Computed values

compound, symmetry, case, functional, remark, E_form [eV]
SSeW, "P-6m2, #187", "neutral W vacancy (next to 6 Se), 24-atom cell, from the pure elements", rev-vdW-DF2, doubtful, 4.56
Co3Fe4Mn, "R-3m, #166", "neutral Co vacancy, 32-atom cell, from the pure elements", DFT-PBEsol, -, 2.06
CGeSi6, "Pmm2, #25", "neutral Si vacancy (site 4 of 6), 32-atom cell, from the pure elements", DFT (LDA), doubtful: it includes the strain energy of another functional's geometry, 2.79
YScZnAl, F-43m, "neutral Al vacancy, Al-rich", DFT-r2SCAN, -, 1.85